DFT results

1. Ag7Zn2Ga2 (Imm2): PET-OMAD-S (machine-learned potential) (remark: doubtful: it relaxed to a cell whose proportions differ from the given one's by over 8%) lowest optical phonon at the zone centre (negative if imaginary) 15.83 cm⁻¹
2. Ga1 Li1 Ti1 Zn1 (Pmmm, no. 47): HSEsol lowest optical phonon at the zone centre (negative if imaginary) 79.31 cm⁻¹
3. ordered Cd0.6Hg0.4Te (R3m, no. 160): DFT (r2SCAN) lowest optical phonon at the zone centre (negative if imaginary) 17.67 cm⁻¹, mean lattice thermal conductivity at 300 K 1.468 W/(m K), lattice thermal conductivity across the c axis at 300 K 1.654 W/(m K), mean lattice thermal conductivity at 300 K with a single isotope of each element 1.478 W/(m K)
4. monoclinic WO3 (P2_1/c, no. 14), uniaxial [100] strain of -3%: hybrid DFT (HSE06) lowest optical phonon at the zone centre (negative if imaginary) 39.90 cm⁻¹
5. Ag2 Se4 W1 (I-42m, no. 121): rev-vdW-DF2 lowest optical phonon at the zone centre (negative if imaginary) 35.33 cm⁻¹
6. Ta1 Ti1 W1 (Imma, no. 74): EAM (force field) lowest optical phonon at the zone centre (negative if imaginary) -86.58 cm⁻¹
7. Co2 Fe8 Ga1 Sn1 (I4/mmm, no. 139): DFT-PBEsol lowest optical phonon at the zone centre (negative if imaginary) 119.7 cm⁻¹
8. ScAg2InO4 (P-3m1): DFT (r2SCAN) lowest optical phonon at the zone centre (negative if imaginary) 30.29 cm⁻¹, mean lattice thermal conductivity at 300 K 18.67 W/(m K), lattice thermal conductivity along the c axis at 300 K 21.90 W/(m K), mean lattice thermal conductivity at 300 K with a single isotope of each element 18.75 W/(m K)
9. Bi2 S3 Sb2 Te3 (R-3m, no. 166), sheared by +2.25% between the [1-100] and [0001] axes: rVV10 lowest optical phonon at the zone centre (negative if imaginary) 15.63 cm⁻¹
10. Al3 Cu1 Ru2 (Cmmm, no. 65): rev-vdW-DF2 (remark: doubtful: the pseudopotential, basis or grid may have caused an error) lowest optical phonon at the zone centre (negative if imaginary) 101.0 cm⁻¹
11. stannite Ag2ZnSnTe4: PET-OMat-S (machine-learned potential) lowest optical phonon at the zone centre (negative if imaginary) 34.62 cm⁻¹, mean lattice thermal conductivity at 300 K 1.898 W/(m K), lattice thermal conductivity across the c axis at 300 K 2.008 W/(m K), lattice thermal conductivity along the c axis at 300 K 1.678 W/(m K), mean lattice thermal conductivity at 300 K with a single isotope of each element 1.908 W/(m K)
12. Mg2 S3 Te1 Zn2 (Amm2, no. 38), at 3 gigapascals: DFT-PBEsol lowest optical phonon at the zone centre (negative if imaginary) 38.44 cm⁻¹
13. C10H12O8 (P-1, no. 2), at 3 gigapascals: rVV10 lowest optical phonon at the zone centre (negative if imaginary) 67.99 cm⁻¹
14. Ag5Pd (R32), on the lattice of Ag5In: DFT (r2SCAN) lowest optical phonon at the zone centre (negative if imaginary) 61.41 cm⁻¹
15. BeTe (F-43m), +2.25% shear strain between [110] and [001]: DFT-PBEsol lowest optical phonon at the zone centre (negative if imaginary) 465.3 cm⁻¹, mean lattice thermal conductivity at 300 K 83.41 W/(m K), mean lattice thermal conductivity at 300 K with a single isotope of each element 169.3 W/(m K)
16. PtB2O4 (C2/c): SevenNet-l3i5 (machine-learned potential) lowest optical phonon at the zone centre (negative if imaginary) 40.95 cm⁻¹
17. Hf1 N1 V2 (P4/nmm, no. 129): DFT (r2SCAN) lowest optical phonon at the zone centre (negative if imaginary) 80.60 cm⁻¹
18. Pd1 Sn4 (Ccce, no. 68), lattice fixed to that of AuSn4: DFT-PBEsol lowest optical phonon at the zone centre (negative if imaginary) 41.28 cm⁻¹
19. Al3 As1 P2 (I-4m2, no. 119): DFT-PBEsol lowest optical phonon at the zone centre (negative if imaginary) 101.5 cm⁻¹, mean electronic relative permittivity 8.738, mean lattice thermal conductivity at 300 K 42.63 W/(m K), lattice thermal conductivity across the c axis at 300 K 48.25 W/(m K), mean lattice thermal conductivity at 300 K with a single isotope of each element 42.63 W/(m K), long-wavelength refractive index (mean over directions) 2.956
20. Mo1 Ti1 Zr1 (P3m1, no. 156): hybrid DFT (HSE06) lowest optical phonon at the zone centre (negative if imaginary) 162.6 cm⁻¹
21. Ag2 Se4 Sn1 Sr1 (I-42m, no. 121): PET-OMat-S (machine-learned potential) lowest optical phonon at the zone centre (negative if imaginary) -40.25 cm⁻¹
22. PdAu2InSb (P3m1): HISS (remark: doubtful: it relaxed to a cell whose proportions differ from the given one's by over 8%) lowest optical phonon at the zone centre (negative if imaginary) 45.03 cm⁻¹
23. Mg2Y2AgAu3 (I4mm): DFT (r2SCAN) lowest optical phonon at the zone centre (negative if imaginary) 44.76 cm⁻¹
24. α-SrSiO3 (C2/c, no. 15): rigid-ion Morse (force field) lowest optical phonon at the zone centre (negative if imaginary) 66.16 cm⁻¹
25. Ge1 S1 Y1 (P4/nmm, no. 129): hybrid DFT (HSE06) lowest optical phonon at the zone centre (negative if imaginary) -56.90 cm⁻¹
26. Cd2 Hg1 S2 Te1 (P3m1, no. 156): PET-OMat-S (machine-learned potential) lowest optical phonon at the zone centre (negative if imaginary) 21.00 cm⁻¹, mean lattice thermal conductivity at 300 K 1.074 W/(m K), lattice thermal conductivity across the c axis at 300 K 1.271 W/(m K), lattice thermal conductivity along the c axis at 300 K 0.680 W/(m K), mean lattice thermal conductivity at 300 K with a single isotope of each element 1.081 W/(m K)
27. ordered Si0.5Ge0.5 (P6_3mc, no. 186): PET-MAD-S 1.6 (machine-learned potential) lowest optical phonon at the zone centre (negative if imaginary) 64.60 cm⁻¹
28. Br1 Te1 Y1 (Pmmn, no. 59), -1% biaxial strain parallel to (001): r2SCAN+D3(BJ) lowest optical phonon at the zone centre (negative if imaginary) 48.47 cm⁻¹
29. InGa4As5 (I-4m2), on the lattice of InGa4P5: DFT (r2SCAN) lowest optical phonon at the zone centre (negative if imaginary) 40.90 cm⁻¹, mean electronic relative permittivity 10.53, long-wavelength refractive index (mean over directions) 3.245
30. B2 C1 La1 Ni2 (I4/mmm, no. 139): DFT (r2SCAN) lowest optical phonon at the zone centre (negative if imaginary) 140.1 cm⁻¹
31. Bi2 O1 S2 (C2/m, no. 12): SevenNet-0+D3(BJ) (machine-learned potential) lowest optical phonon at the zone centre (negative if imaginary) 41.83 cm⁻¹
32. Au2 In1 Sb1 (R-3m, no. 166): hybrid DFT (HSE06) lowest optical phonon at the zone centre (negative if imaginary) 75.84 cm⁻¹